{"compound": "NbW₄", "space_group": "No. 87", "method": "DFT (r2SCAN)", "unit cell volume [Å³]": 162.6, "number of atoms in the cell": 10}